With DFT (PBEsol), we obtain for tetragonal TcTi<sub>2</sub> [I4/mmm, No. 139] a heat of formation of -0.35 eV per atom.
With WC, we obtain for orthorhombic GaIn<sub>3</sub>P<sub>4</sub> [Amm2, No. 38] (remark: doubtful: it includes the strain energy of another functional's geometry) a heat of formation of -0.23 eV per atom.
With r2SCAN+U, we obtain for trigonal CoF<sub>5</sub>Li<sub>3</sub> [P3, No. 143] a heat of formation of -2.89 eV per atom.
Calculations on triclinic CdO<sub>6</sub>SrTe<sub>2</sub> [P1, No. 1] with DFT (r2SCAN) yield a heat of formation of -1.60 eV per atom.
With hybrid DFT (HSE06), we obtain for tetragonal AlO<sub>4</sub>Sb [I4<sub>1</sub>md, No. 109] a heat of formation of -2.15 eV per atom.
With DFT (PBE), we obtain for orthorhombic F<sub>4</sub>FeK [Pmm2, No. 25] a heat of formation of -2.40 eV per atom.
With vdW-DF, we obtain for B19 IrMo [Pmma, No. 51] a heat of formation of -0.33 eV per atom.
With r2SCAN+rVV10, we obtain for orthorhombic NaPb<sub>2</sub>SbTe<sub>4</sub> [Cmmm, No. 65] a heat of formation of -0.50 eV per atom.
Calculations on orthorhombic Be<sub>2</sub>CdSe<sub>3</sub>TeZn [Pmm2, No. 25] with r2SCAN+D3(BJ) yield a heat of formation of -0.69 eV per atom.
With DFT (r2SCAN), we obtain for monoclinic LiMnN<sub>4</sub>Sr<sub>2</sub> [P2<sub>1</sub>, No. 4] a heat of formation of -0.74 eV per atom.
With PET-OMAD-S (machine-learned potential), we obtain for tetragonal Al<sub>4</sub>CuIr [I422, No. 97] a heat of formation of -0.42 eV per atom.
With hybrid DFT (HSE06), we obtain for CaMg2CdS4 [Pmn21] a heat of formation of -1.49 eV per atom.
With DFT (r2SCAN), we obtain for cubic AlBe<sub>4</sub>Mn [F-43m, No. 216] a heat of formation of -0.18 eV per atom.
With PBE+U, we obtain for rhombohedral F<sub>6</sub>MnNi [R-3, No. 148] a heat of formation of -2.46 eV per atom.
Calculations on monoclinic AuBiO<sub>2</sub> [C2/c, No. 15] with r2SCAN+D4 yield a heat of formation of -0.79 eV per atom.
Calculations on rhombohedral Cd<sub>2</sub>Li<sub>2</sub>Pt [R-3m, No. 166] with DFT (r2SCAN) yield a heat of formation of -0.43 eV per atom.
Calculations on tetragonal MgTe<sub>3</sub>Zn<sub>2</sub> [I-4m2, No. 119] with DFT (PBEsol) yield a heat of formation of -0.52 eV per atom.
Calculations on Mg2BeF6 [P-31m] with r2SCAN0 yield a heat of formation of -3.61 eV per atom.
Calculations on B2 AlPd [Pm-3m, No. 221] with DFT (PBEsol) yield a heat of formation of -0.90 eV per atom. Experiment gives AlPd (phase not stated) a formation enthalpy of -185 kJ/mol, or -0.958 eV/atom.
With DFT (PBE), we obtain for monoclinic GdS<sub>2</sub> [P2<sub>1</sub>/c, No. 14] a heat of formation of -1.76 eV per atom.
Calculations on Ag3PbSI3 [R3m] with DFT (r2SCAN) yield a heat of formation of -0.36 eV per atom.
Calculations on hexagonal N<sub>5</sub>Ta<sub>4</sub>Ti [P6<sub>3</sub>/mmc, No. 194] with DFT (r2SCAN) yield a heat of formation of -1.43 eV per atom.
With r2SCAN+rVV10, we obtain for LuIrF6 [R-3] a heat of formation of -2.92 eV per atom.
Calculations on rhombohedral BiGdTe<sub>3</sub> [R3m, No. 160] with DFT (r2SCAN) yield a heat of formation of -0.93 eV per atom.
Calculations on triclinic NbS<sub>3</sub> with r2SCAN+rVV10 yield a heat of formation of -0.95 eV per atom.
Calculations on orthorhombic S<sub>2</sub>TeTm<sub>2</sub> [Immm, No. 71] with DFT (PBEsol) yield a heat of formation of -1.87 eV per atom.
With DFT (PBEsol), we obtain for tetragonal AsBIn<sub>2</sub>P<sub>2</sub> [I-4m2, No. 119] a heat of formation of 0.10 eV per atom.
Calculations on KBiTe2 [R-3m] with hybrid DFT (HSE06) yield a heat of formation of -0.68 eV per atom.
With DFT (PBEsol), we obtain for CaCSe3 [R-3c] a heat of formation of -0.30 eV per atom.
Calculations on V2Mo3C5 [P63/mmc] with DFT (PBE) yield a heat of formation of -0.25 eV per atom.
With DFT (PBEsol), we obtain for rhombohedral Nb<sub>3</sub>W<sub>5</sub> [R32, No. 155] a heat of formation of 0.08 eV per atom.
With DFT (r2SCAN), we obtain for K3CuMo2O8 [C2] a heat of formation of -2.04 eV per atom.